First-principles data

crystal & symmetry & method & remark & result \\
\hline
ZrMn₆Al₃As₃ & P-6m2 & PBE & another spin order may be lower & total magnetic moment per formula unit 11.35 μB \\
KYTiO4 & P-421m & r²SCAN+rVV10 & - & total moment μ_tot 0.00 μB per formula unit \\
CrReO₄ & C2/m & r²SCAN+U & - & total magnetic moment 0.00 μB per formula unit \\
Ca₃Cu₄Si₂ & Cmmm & PBEsol & - & magnetic moment 0.00 μB per formula unit \\
Rb6Fe2O5 & Cm & r2SCAN & - & total magnetic moment 0.00 μB/formula unit \\
K₃SbTe₃ & P2₁3 & HSEsol & - & magnetic moment 0.00 μB per formula unit \\
MgMnTe2 & I-42d & PBE & - & magnetic moment 0.00 μB/formula unit \\
KNaAu₂H₆ & Cmme & r2SCAN & - & total magnetic moment 0.00 μB per formula unit \\
Na₂CdO₂ & I4/mmm & r2SCAN & - & total magnetic moment 0.00 μB/formula unit \\
SrTiTeO₅ & P2₁/m & r2SCAN & - & magnetic moment 0.00 μB per formula unit \\
TaRu₂Cd & Fm-3m & r²SCAN+rVV10 & - & net magnetic moment 0.00 μB/formula unit \\
YFe₂GeSi & I4mm & r2SCAN & - & net magnetic moment 5.13 μB/formula unit \\
HfVN₂ & I4₁/amd & r2SCAN & not the ground state & net magnetic moment 2.27 μB/formula unit \\
CoPdNi₂ & Pmm2 & TPSS & another spin order may be lower & magnetic moment 3.47 μB per formula unit \\
Mn₂Si₂O₅(TeO₃) & Cm & r²SCAN+U & - & net moment 0.00 μB/formula unit \\
ZrTiMoO6 & P1 & HSE06 & another spin order may be lower & total magnetic moment 2.00 μB per formula unit \\